tetragonal IrMn₃N [P4̄m2]; DFT (PBE); total spin moment per formula unit 0.00 μB
HgBe3O4 [Pmn21]; r2SCAN+rVV10; total spin moment per formula unit 0.00 μB